rev-vdW-DF2 predicts that HfZrSe4I4 (P1) has a unit-cell volume of 317.0 Å³, a number of formula units Z of 1 and a volume per atom of 31.70 Å³.
DFT-PBE gives Cu2HfS3 (P31m) a cell volume V (Z = 2) of 218.4 Å³ and a volume per atom of 18.20 Å³.
r2SCAN+U predicts that K₃CuO₂ (Pnnm) has a unit cell volume of 244.1 Å³ and a number of atoms in the cell of 12.
DFT-r2SCAN gives Zr₄Si₄As₂SeS (P4mm) a unit cell volume of 215.8 Å³, a number of formula units Z of 1 and a volume per atom of 17.98 Å³.
DFT-r2SCAN gives TiNbB4 (P6/mmm) a conventional cell volume of 53.16 Å³ and a number of formula units Z of 1.
DFT-PBE gives iodine (Im-3m) a cell volume V of 272.7 Å³, a number of atoms in the cell of 6 and a volume per atom of 45.45 Å³.
r2SCAN+rVV10 gives RbPuSnI₆ (P312) a unit cell volume (Z = 1) of 426.3 Å³ and a volume per atom of 47.37 Å³.
PBE0 predicts that HfGeO4 (I41/a) has a unit cell volume (Z = 4) of 247.4 Å³ and a volume per atom of 10.31 Å³.